Simulation summary

r2SCAN predicts that MgScSnZn in F-43m has a lowest optical phonon at the zone centre (negative if imaginary) of 113.0 cm⁻¹.

PET-OMat-S (machine-learned potential) gives Hf2MnPt4V in Cmmm (using the Mo2MnVPt4 cell parameters) a lowest optical phonon at the zone centre (negative if imaginary) of 82.80 cm⁻¹.